| crystal | symmetry | method | conventional cell volume [Å³] | number of atoms in the cell |
|---|---|---|---|---|
| RuNbGe | P-6m2, no. 187 | PET-MAD-S 1.6 (machine-learned potential) | 46.33 | 3 |